Computed values

We ran HSE on S2Se2V3 (space group C2/m, #12) and found that its computed band gap E_g is 0.63 eV.